Cu3PS4 [Pmn21] by r2SCAN+rVV10 => volume of the conventional unit cell 270.9 Å³, number of atoms in the cell 16